Calculated properties

CuPt2La2 [Immm] was studied in r2SCAN meta-GGA, where its conventional cell volume (10 atoms) equals 222.5 Å³ and its volume per atom equals 22.25 Å³.

Within r2SCAN meta-GGA, AlIn2AsSb2 [I-4m2] is found to have a conventional cell volume (12 atoms) of 371.7 Å³.